Computed values

mBEEF run on Rh finished: volume of the conventional unit cell (4 atoms) = 53.85 Å³